Computed values

1. monoclinic Tl₂PbHfSe₄ (space group C2/c, #15): hybrid DFT (HSE06) computed minimum direct energy gap 2.03 eV, computed band gap in the presence of spin-orbit coupling 0.74 eV, computed Eg^dir (with SOC) 1.81 eV